crystal	symmetry	functional	remark	magnetic moment [μB/formula unit]
TaCoPtAl	F-43m	PBEsol	another spin order may be lower	1.22
Heusler TiCo2Mn	Fm-3m	PBE	-	4.97
Rb2CrI4	I4/mmm	r2SCAN+U+rVV10	-	4.00
Sc2SbFeO6	Cm	B3LYP	another spin order may be lower	5.0
BaPt2Au	R-3m	r2SCAN	-	0.00
Mg2Co2Ta2O9	P-3c1	r2SCAN	another spin order may be lower	6.0
NiTiF8	Pmmn	r2SCAN+rVV10	-	0.00
Ti4CO2	R3m	r2SCAN+rVV10	-	0.00